Computed values

When ilmenite-type nickel titanate is calculated with PBE (remark: the highest of several in any direction), the LO phonon at Γ is 682 cm⁻¹.
When rhombohedral chromium tribromide is calculated with B3LYP (remark: it relaxed far from the starting structure; the highest of several in any direction), the LO phonon at Γ is 301 cm⁻¹.
We ran PBE on orthorhombic aluminum tungstate (remark: the highest of several in any direction) and found that its LO phonon at Γ is 1018 cm⁻¹.